First-principles data

According to r2SCAN+rVV10, monoclinic TlCuAsBr₆ (space group C2) has a magnitude of the Cu spin magnetic moment with spin-orbit coupling of 0.47 μ_B.